[r2SCAN] Cs3 Mn2 O4 [P2₁/c]: magnetic transition temperature from mean-field theory (MFT) = 502 K, Curie-Weiss temperature θCW = -496 K
[r2SCAN] Cr1 Mo5 Si2 [P4̄m2]: magnetic transition temperature from mean-field theory (MFT) = 253 K, Curie-Weiss temperature θCW = 253 K, magnon bandwidth W = 350 meV
[r2SCAN] Li3TcO4 [Pmmn]: magnetic transition temperature from mean-field theory (MFT) = 463 K, Curie-Weiss temperature θCW = -466 K, magnon bandwidth W = 148 meV
[r2SCAN] Li2 O13 V6 [C2/m]: magnetic transition temperature from mean-field theory (MFT) = 416 K, Curie-Weiss temperature θCW = 384 K, magnon bandwidth W = 328 meV